rock-salt NaBr (space group Fm-3m)
functional: GGA-PBE
calculated bandgap energy: 4.06 eV
experiment: band gap 7.5 eV (NaCl structure, approximate value)

NaLi3Zn2I8 (space group P2_1/m, monoclinic)
functional: r2SCAN+rVV10
largest Brillouin scattering figure of merit n⁷p²/ρv: 462.5 10⁻⁹ m² s/kg
orientation-averaged dn/dp: 44.20 10⁻³ per GPa
highest photoelastic stress coefficient: 11 per TPa
max. AOFM for longitudinal acoustic waves: 52.61 10⁻¹⁵ s³/kg

B1 ScS, +2.4% uniaxial strain along [001], other dimensions held
functional: r²SCAN
average DOS within approximately ±0.2 eV of the Fermi level: 0.535 states/eV per atom
Fermi velocity averaged over the Fermi surface: 7.152 10⁵ m/s
direction-averaged ω_p: 6.571 eV
ab-plane unscreened plasma frequency: 6.654 eV
c-axis Drude plasma frequency: 6.400 eV
directionally averaged resistivity–mean free path product: 8.759 10⁻¹⁶ Ω m²

CsHgScTe3 (space group Cmcm, orthorhombic)
functional: HSEsol
net magnetization: 0.00 μ_B/atom